DFT results

[the RPA on formation and cohesion (on r2SCAN's orbitals)] intermetallic Pt2In3 (P-3m1) (remark: from fcc In): compound formation energy from RPA total energies = -0.567 eV atom⁻¹
[the RPA on formation and cohesion (on r2SCAN's orbitals)] TiGe (titanium germanide) (Pnma) (remark: from hcp Ti): compound formation energy from RPA total energies = -0.59 eV atom⁻¹
[the RPA on formation and cohesion (on r2SCAN's orbitals)] Zr2Ir6B (zirconium iridium boride) (Fm-3m) (remark: from hcp Zr): compound formation energy from RPA total energies = -0.85 eV atom⁻¹